Mg2Rh5SiP2 [P4/mbm]; r²SCAN; average interband dielectric loss factor ε″ over the 800–2500 nm band 31
tetragonal Ag$_2$Au$_4$Sr [I4/mmm, no. 139]; r²SCAN; average interband dielectric loss factor ε″ over the 800–2500 nm band 25
monoclinic NPSe$_2$Y$_4$ [P2/m, no. 10]; r²SCAN; average interband dielectric loss factor ε″ over the 800–2500 nm band 11
tetragonal CCo$_2$NiSc [P4/mmm, no. 123]; r²SCAN; average interband dielectric loss factor ε″ over the 800–2500 nm band 17
monoclinic Pd$_3$Si [C2/m, no. 12]; r²SCAN; average interband dielectric loss factor ε″ over the 800–2500 nm band 48
Rh2Pt3Cu [P4/mmm]; r²SCAN; average interband dielectric loss factor ε″ over the 800–2500 nm band 86
Y3Ru2Ga9 [Immm]; r²SCAN; average interband dielectric loss factor ε″ over the 800–2500 nm band 32
orthorhombic HfPZr$_2$ [Cmcm, no. 63]; r²SCAN; average interband dielectric loss factor ε″ over the 800–2500 nm band 27
SnTaS4 [C2/m]; r²SCAN+rVV10; average interband dielectric loss factor ε″ over the 800–2500 nm band 6.3
rhombohedral Ti$_3$Zn$_4$ [R$\bar{3}$, no. 148]; r²SCAN; average interband dielectric loss factor ε″ over the 800–2500 nm band 33
Cu4Au5In [P4/mmm]; r²SCAN; average interband dielectric loss factor ε″ over the 800–2500 nm band 31
SrMgIr [Pnma]; r²SCAN; average interband dielectric loss factor ε″ over the 800–2500 nm band 25
tetragonal Ga$_3$Ni$_2$Pd [P4/mmm, no. 123]; r²SCAN; average interband dielectric loss factor ε″ over the 800–2500 nm band 8.8
β-AgMgSb; r²SCAN; average interband dielectric loss factor ε″ over the 800–2500 nm band 4.5
tetragonal CaIr$_2$TiZr [I$\bar{4}$m2, no. 119]; r²SCAN; average interband dielectric loss factor ε″ over the 800–2500 nm band 21
LaScAgAl [F-43m]; r²SCAN; average interband dielectric loss factor ε″ over the 800–2500 nm band 36